Cu2Mg3S4 (space group P42/nmc) by r²SCAN → magnetic moment per formula unit 0.00 μB
ZrGa<sub>2</sub>Al (space group No. 123) by r²SCAN → magnetic moment per formula unit 0.00 μB
Mo7SeBr16Cl8 (space group Cm) by r2SCAN+U+rVV10 → magnetic moment per formula unit 0.00 μB
Ge<sub>2</sub>TeSe (space group No. 8) by r2SCAN+rVV10 → magnetic moment per formula unit 0.00 μB